Computed values

According to r2SCAN meta-GGA, Pt3GaB [R32, No. 155] has a unit cell volume (hexagonal axes) of 439.8 Å³ and a number of atoms in the cell of 30. At the SevenNet-l3i5+D3(BJ) (machine-learned potential) level, WMoSe3Te [P3m1, No. 156] shows a unit cell volume of 126.5 Å³ and a number of formula units Z of 1. At the r²SCAN+rVV10 level, HfGeS [P4/nmm] shows a unit cell volume of 103.2 Å³, a number of formula units Z of 2 and a volume per atom of 17.20 Å³. According to r2SCAN meta-GGA, Ni8O7 [P21/m, No. 11] has a unit cell volume of 276.3 Å³ and a number of atoms in the cell of 30. At the DFT (PBEsol) level, Ta5NbFe7 [R3m] shows a unit cell volume (hexagonal axes, 39 atoms) of 527.3 Å³ and a volume per atom of 13.52 Å³. At the PBE+D3(BJ) level, coesite (silica) [C2/c, No. 15] shows a unit cell volume (48 atoms) of 551.4 Å³ and a volume per atom of 11.49 Å³. According to r2SCAN meta-GGA, Ni12Al3Si [P4/mmm, No. 123] has a unit cell volume (16 atoms) of 173.1 Å³. According to DFT (PBEsol), Mg2Sc6O [Fm-3m, No. 225] has a unit cell volume (36 atoms) of 730.9 Å³. At the HSE06 hybrid DFT level, Ag4Ta3NbO12 [Im-3m, No. 229] shows a unit cell volume of 495.1 Å³ and a number of formula units Z of 2. According to r2SCAN meta-GGA, Ti2CN [C2/m, No. 12] has a unit cell volume (Z = 6) of 236.0 Å³ and a volume per atom of 9.832 Å³. According to PET-OMAD-S (machine-learned potential), cinnabar-type mercury telluride has a unit cell volume of 179.3 Å³ and a number of atoms in the cell of 6. According to HSE06 hybrid DFT, Ti2CoAl2 [P-1, No. 2] has a unit cell volume (5 atoms) of 72.24 Å³. According to revTPSS, ScPd2In2 [P-3m1, No. 164] has a unit cell volume of 98.06 Å³ and a number of formula units Z of 1. According to r2SCAN meta-GGA, YLuSi2O7 [C2, No. 5] has a unit cell volume of 282.0 Å³ and a number of atoms in the cell of 22. According to r²SCAN+D3, Li2In2GeSe6 [Cc, No. 9] has a unit cell volume of 1130 Å³ and a number of formula units Z of 4. At the r2SCAN meta-GGA level, KPd2Si2 [I4/mmm, No. 139] shows a unit cell volume (Z = 2) of 187.6 Å³.